r2SCAN meta-GGA run on GaIr2Li6 (R-3m), 193Ir Mössbauer spectrum finished: Ir Mössbauer isomer shift with respect to iridium metal = 1.26 mm/s
r2SCAN meta-GGA run on IrCrV14 (Cmmm), 193Ir Mössbauer spectrum finished: Ir Mössbauer isomer shift with respect to iridium metal = 2.28 mm/s
r2SCAN meta-GGA run on Zn8IrSc3 (R3m), 193Ir Mössbauer spectrum finished: Ir Mössbauer isomer shift with respect to iridium metal = -1.00 mm/s
r2SCAN meta-GGA run on IrCa2N2 (I4/mmm), 193Ir Mössbauer spectrum finished: Ir Mössbauer isomer shift with respect to iridium metal = 2.77 mm/s
r2SCAN meta-GGA run on CeIr2Si2 (I4/mmm), 193Ir Mössbauer spectrum finished: Ir Mössbauer isomer shift with respect to iridium metal = -0.04 mm/s
r2SCAN meta-GGA run on Ag3IrLa4 (P4/mmm), 193Ir Mössbauer spectrum finished: Ir Mössbauer isomer shift with respect to iridium metal = 2.22 mm/s
r2SCAN meta-GGA run on IrNi4Co5 (P1), 193Ir Mössbauer spectrum finished: Ir Mössbauer isomer shift with respect to iridium metal = 1.11 mm/s
r2SCAN meta-GGA run on InIrMg (Fddd), 193Ir Mössbauer spectrum finished: Ir Mössbauer isomer shift with respect to iridium metal = -0.32 mm/s
r2SCAN meta-GGA run on Ga4Ir2RuMg (R-3m), 193Ir Mössbauer spectrum finished: Ir Mössbauer isomer shift with respect to iridium metal = -0.29 mm/s
r2SCAN meta-GGA run on IrZr3Y3Te2 (P-62m), 193Ir Mössbauer spectrum finished: Ir Mössbauer isomer shift with respect to iridium metal = 2.54 mm/s
r2SCAN meta-GGA run on Sc3Ir2Si4 (C2/m), 193Ir Mössbauer spectrum finished: Ir Mössbauer isomer shift with respect to iridium metal = 0.28 mm/s
r2SCAN meta-GGA run on Zn3IrSc3Ge2 (P-62m), 193Ir Mössbauer spectrum finished: Ir Mössbauer isomer shift with respect to iridium metal = 0.87 mm/s
r2SCAN meta-GGA run on PdIrZr2 (Amm2), 193Ir Mössbauer spectrum finished: Ir Mössbauer isomer shift with respect to iridium metal = 1.87 mm/s
r2SCAN meta-GGA run on BaIrAl4 (Pmma), 193Ir Mössbauer spectrum finished: Ir Mössbauer isomer shift with respect to iridium metal = 0.78 mm/s
r2SCAN meta-GGA run on Ca2IrZn3Ge4 (P-4m2), 193Ir Mössbauer spectrum finished: Ir Mössbauer isomer shift with respect to iridium metal = -0.41 mm/s
r2SCAN meta-GGA run on IrNa4SbO6 (C2), 193Ir Mössbauer spectrum finished: Ir Mössbauer isomer shift with respect to iridium metal = -2.15 mm/s
r2SCAN meta-GGA run on ScZrNiIr (F-43m), 193Ir Mössbauer spectrum finished: Ir Mössbauer isomer shift with respect to iridium metal = 2.31 mm/s
r2SCAN meta-GGA run on IrSrF6 (C2/m), 193Ir Mössbauer spectrum finished: Ir Mössbauer isomer shift with respect to iridium metal = -1.53 mm/s
r2SCAN meta-GGA run on IrPS (Pca21), 193Ir Mössbauer spectrum finished: Ir Mössbauer isomer shift with respect to iridium metal = 0.02 mm/s